r2SCAN+U run on pyroxmangite (manganese metasilicate) [P-1] finished: volume of the conventional unit cell = 811.3 Å³, number of atoms in the cell = 70
PBE+D3(BJ) run on Hf4S5Se3 [Cm] finished: volume of the conventional unit cell = 544.1 Å³, number of formula units Z = 2
r²SCAN run on LiGd5 [Pmma] finished: volume of the conventional unit cell = 378.7 Å³, number of atoms in the cell = 12
HSE06+D3 run on S2Sb [C2/m] finished: volume of the conventional unit cell (Z = 8) = 583.3 Å³, volume per atom = 24.31 Å³
LDA run on Ag2HgSe2SiTe2 [Fmm2] finished: volume of the conventional unit cell = 873.3 Å³, number of atoms in the cell = 32
r2SCAN+U run on La2CoFeO6 [C2/m] finished: volume of the conventional unit cell (Z = 2) = 237.0 Å³, volume per atom = 11.85 Å³
LDA run on In2GaAlAs4 [P3m1] finished: volume of the conventional unit cell = 198.8 Å³, number of atoms in the cell = 8, volume per atom = 24.85 Å³
PET-OMat-S (machine-learned potential) run on Ag2CdSe2SiTe2 [Pc] finished: volume of the conventional unit cell (Z = 2) = 469.1 Å³